Simulation summary

kamiokite (Fe2Mo3O8) / r²SCAN / cell volume (26 atoms): 286.3 Å³
K2CaHfS4 (space group P2/m, No. 10) / GGA-PBEsol / unit-cell volume (8 atoms): 190.8 Å³
LiOH (space group P4/nmm, No. 129) / optB86b-vdW / unit cell volume: 53.34 Å³ / number of formula units Z: 2
KNa2AuO2 (space group Pnnm, No. 58) / r²SCAN / volume of the unit cell: 214.4 Å³ / number of atoms in the cell: 12
Sc4Ru3Ga (space group R-3m, No. 166) / r²SCAN / cell volume V (hexagonal axes): 402.7 Å³ / number of atoms in the cell: 24
YNiPuO6 (space group P-31c, No. 163) / r²SCAN+U / unit cell volume (Z = 2): 234.0 Å³
Sr2RhGa (space group R3m) / HSE / conventional cell volume (hexagonal axes): 396.5 Å³ / number of formula units Z: 3
YAlN2 (space group R-3m, No. 166) / GGA-PBEsol / volume of the conventional unit cell (hexagonal axes): 135.4 Å³ / number of atoms in the cell: 12 / volume per atom: 11.28 Å³
TiMo (space group Cmmm, No. 65) / SevenNet-l3i5 (machine-learned potential) / cell volume V: 64.39 Å³ / number of formula units Z: 2
Ba2O5I (space group C2, No. 5) / r²SCAN / volume of the conventional unit cell: 336.9 Å³ / number of atoms in the cell: 16
Zr2Nb12N (space group P4mm, No. 99) / r²SCAN / volume of the conventional unit cell: 265.1 Å³ / number of atoms in the cell: 15
YNiSi3 (space group Cmmm, No. 65) / vdW-DF3-opt2 / cell volume: 324.4 Å³ / number of atoms in the cell: 20
SnVS2 (space group P63/mmc) / r²SCAN / unit-cell volume (8 atoms): 155.8 Å³
Ag3Sn (space group Pm-3m) / r²SCAN / volume of the unit cell: 75.52 Å³ / number of atoms in the cell: 4
Ag2S3 (space group R-3m) / optPBE-vdW / unit cell volume (hexagonal axes): 278.9 Å³ / number of formula units Z: 3
CdI2-type TiTe2 / r²SCAN+D4 / unit cell volume: 83.07 Å³ / number of formula units Z: 1 / volume per atom: 27.69 Å³
D022 TaAl3 / GGA-PBE / unit cell volume: 127.5 Å³ / number of atoms in the cell: 8
ZrMoS5 (space group I4mm, No. 107) / GGA-PBE / cell volume (Z = 2): 495.8 Å³
ScCu2AlO4 (space group P312) / SevenNet-0 (machine-learned potential) / volume of the unit cell: 279.0 Å³ / number of formula units Z: 3 / volume per atom: 11.62 Å³
bcc Ar / PBEsol+D3(BJ) / volume of the unit cell (2 atoms): 79.74 Å³
LaCoGe3 (space group I4mm, No. 107) / optB88-vdW / conventional cell volume (10 atoms): 196.1 Å³
RbTlO (space group R3m) / r²SCAN / volume of the unit cell (hexagonal axes): 218.3 Å³ / number of formula units Z: 3 / volume per atom: 24.26 Å³
Ba2InTaO6 (space group P4/mmm, No. 123) / GGA-PBE / cell volume V (Z = 1): 148.2 Å³
AuGaZrO4 (space group C2/c) / r²SCAN / conventional cell volume: 1082 Å³ / number of atoms in the cell: 84